{"compound": "tetragonal MnLa2BaTeS4", "space_group": "I4/mcm, #140", "method": "r2SCAN", "conventional cell volume [Å³]": 961.2, "number of formula units Z": 4}
{"compound": "CoSn-type PbRh", "method": "HSE06+D3", "unit-cell volume (6 atoms) [Å³]": 118.6, "volume per atom [Å³]": 19.77}
{"compound": "CuAu-ordered Ga2PAs", "space_group": "P-4m2, #115", "method": "LDA", "unit-cell volume [Å³]": 84.62, "number of atoms in the cell": 4}
{"compound": "tetragonal Zr2TiN3", "space_group": "I4/mmm, #139", "method": "PBEsol", "conventional cell volume (12 atoms) [Å³]": 133.0}
{"compound": "monoclinic Ga2In4P3As3", "space_group": "Cm, #8", "method": "PET-OMat-S+D3(BJ) (machine-learned potential)", "conventional cell volume [Å³]": 603.9, "number of atoms in the cell": 24}
{"compound": "tetragonal GaZrMg", "space_group": "I4/mmm, #139", "method": "r2SCAN", "unit cell volume (Z = 4) [Å³]": 234.0}
{"compound": "monoclinic MoTaTi2C4", "space_group": "P2/m, #10", "method": "PBEsol", "unit-cell volume [Å³]": 81.60, "number of atoms in the cell": 8, "volume per atom [Å³]": 10.20}
{"compound": "wurtzite CdTe", "method": "r2SCAN", "unit-cell volume (Z = 2) [Å³]": 141.5}
{"compound": "SrAsFeSnO6", "space_group": "R3", "method": "PBE", "cell volume V (hexagonal axes, 30 atoms) [Å³]": 408.9}
{"compound": "monoclinic YCI", "space_group": "C2/m, #12", "method": "PBE+D3(BJ)", "volume of the conventional unit cell [Å³]": 287.8, "number of atoms in the cell": 12}
{"compound": "CuAu-type BiNa", "method": "r2SCAN+rVV10", "cell volume (2 atoms) [Å³]": 55.46}
{"compound": "monoclinic YCa3Sb3", "space_group": "Cc, #9", "method": "r2SCAN+rVV10", "conventional cell volume [Å³]": 822.6, "number of formula units Z": 4, "volume per atom [Å³]": 29.38}
{"compound": "Ag2PO3F", "space_group": "C2/c", "method": "r2SCAN", "unit cell volume (Z = 8) [Å³]": 752.1}
{"compound": "tetragonal Ru2MoTi3", "space_group": "P4/mmm, #123", "method": "PET-OMat-S (machine-learned potential)", "unit cell volume [Å³]": 90.09, "number of formula units Z": 1}
{"compound": "hexagonal In3Li", "space_group": "P6_3/mmc, #194", "method": "r2SCAN", "unit cell volume [Å³]": 185.2, "number of formula units Z": 2, "volume per atom [Å³]": 23.15}
{"compound": "Al3Ga2N3As2", "space_group": "C2", "method": "PET-OMat-S+D3(BJ) (machine-learned potential)", "cell volume (20 atoms) [Å³]": 295.1}
{"compound": "Cs3Ag3Bi2", "space_group": "Cmcm", "method": "r2SCAN+rVV10", "volume of the unit cell [Å³]": 1231, "number of formula units Z": 4}
{"compound": "tetragonal AuZr", "space_group": "P4/nmm, #129", "method": "LDA", "unit-cell volume [Å³]": 75.48, "number of formula units Z": 2}
{"compound": "InGa2P3", "space_group": "C2", "method": "HSE06", "unit cell volume [Å³]": 528.9, "number of atoms in the cell": 24, "volume per atom [Å³]": 22.04}
{"compound": "orthorhombic InZnAgSe3", "space_group": "C222_1, #20", "method": "r2SCAN+rVV10", "conventional cell volume [Å³]": 617.8, "number of formula units Z": 4, "volume per atom [Å³]": 25.74}
{"compound": "galena (PbS)", "space_group": "Fm-3m, #225", "method": "PBE", "unit cell volume [Å³]": 216.8, "number of formula units Z": 4}
{"compound": "orthorhombic Ni5N", "space_group": "Cmmm, #65", "method": "r2SCAN", "volume of the conventional unit cell [Å³]": 241.2, "number of atoms in the cell": 24}
{"compound": "monoclinic IrK2Rb3O6", "space_group": "C2/m, #12", "method": "r2SCAN", "unit cell volume [Å³]": 426.5, "number of formula units Z": 2}
{"compound": "cubic AlAgNiTa", "space_group": "F-43m, #216", "method": "HSE06", "volume of the unit cell [Å³]": 237.4, "number of atoms in the cell": 16, "volume per atom [Å³]": 14.84}